DFT results

Formula, Space group, experiment, Method, Result
Pd2AuAl, P4/mmm, -, DFT-r2SCAN, energy above hull (E_hull) 0.0 meV per atom; cohesive energy (E_coh) 4.44 eV atom⁻¹; total density of states (TDOS) at E_F 0.30 per eV per atom; γ_bare 2.88 mJ/(mol K²); theoretical density 11.99 g/cm^3; E_form (SOC) -0.631 eV atom⁻¹
fluorite-type NbH2, Fm-3m, cohesive energy 4.13 eV per atom, DFT-r2SCAN, energy above hull (E_hull) 0.0 meV per atom; cohesive energy (E_coh) 3.97 eV atom⁻¹; total density of states (TDOS) at E_F 0.31 per eV per atom; γ_bare 2.19 mJ/(mol K²); theoretical density 6.71 g/cm^3
CaAu8In3, R3m, -, DFT-r2SCAN, energy above hull (E_hull) 115 meV per atom; cohesive energy (E_coh) 3.31 eV atom⁻¹; total density of states (TDOS) at E_F 0.50 per eV per atom; γ_bare 14.0 mJ/(mol K²); theoretical density 13.24 g/cm^3; E_form (SOC) -0.257 eV atom⁻¹
ScMoFe4, F-43m, -, DFT-r2SCAN, energy above hull (E_hull) 149 meV per atom; cohesive energy (E_coh) 4.66 eV atom⁻¹; total density of states (TDOS) at E_F 1.10 per eV per atom; γ_bare 15.54 mJ/(mol K²); theoretical density 7.36 g/cm^3
MgFe6Ge6, Immm, MgFe6Ge6 (P6/mmm): density 7.3 g/cm³, DFT-r2SCAN, energy above hull (E_hull) 29 meV per atom; cohesive energy (E_coh) 4.13 eV atom⁻¹; total density of states (TDOS) at E_F 0.27 per eV per atom; γ_bare 8.2 mJ/(mol K²); theoretical density 7.33 g/cm^3
CrFe3As4, Pm, -, DFT-r2SCAN, energy above hull (E_hull) 49 meV per atom; cohesive energy (E_coh) 3.75 eV atom⁻¹; total density of states (TDOS) at E_F 0.52 per eV per atom; γ_bare 9.76 mJ/(mol K²); theoretical density 7.25 g/cm^3
Ti3Ga3Al2, Pmmm, -, DFT-r2SCAN, energy above hull (E_hull) 27 meV per atom; cohesive energy (E_coh) 4.19 eV atom⁻¹; total density of states (TDOS) at E_F 0.49 per eV per atom; γ_bare 9.12 mJ/(mol K²); theoretical density 5.42 g/cm^3
Mg5IrPt4, P4/mmm, -, DFT-r2SCAN, energy above hull (E_hull) 26 meV per atom; cohesive energy (E_coh) 4.62 eV atom⁻¹; total density of states (TDOS) at E_F 0.30 per eV per atom; γ_bare 7.1 mJ/(mol K²); theoretical density 11.91 g/cm^3; E_form (SOC) -0.745 eV atom⁻¹
Sr4ZnTi3O12, Im-3m, -, DFT-r2SCAN, energy above hull (E_hull) 78 meV per atom; cohesive energy (E_coh) 5.83 eV atom⁻¹; total density of states (TDOS) at E_F 0.33 per eV per atom; γ_bare 15.8 mJ/(mol K²); theoretical density 5.18 g/cm^3
CaAg2Ge, Cm, -, DFT-r2SCAN, energy above hull (E_hull) 94 meV per atom; cohesive energy (E_coh) 3.23 eV atom⁻¹; total density of states (TDOS) at E_F 0.34 per eV per atom; γ_bare 3.20 mJ/(mol K²); theoretical density 6.54 g/cm^3
LaPdAuAl2, P4/nmm, -, DFT-r2SCAN, energy above hull (E_hull) 42 meV per atom; cohesive energy (E_coh) 4.56 eV atom⁻¹; total density of states (TDOS) at E_F 0.70 per eV per atom; γ_bare 8.20 mJ/(mol K²); theoretical density 8.10 g/cm^3; E_form (SOC) -0.846 eV atom⁻¹
FeGeIrO6, P-31c, -, r2SCAN+U, energy above hull (E_hull) 86 meV per atom; total density of states (TDOS) at E_F 0.17 per eV per atom; γ_bare 3.60 mJ/(mol K²); theoretical density 7.53 g/cm^3; E_form (SOC) -1.401 eV atom⁻¹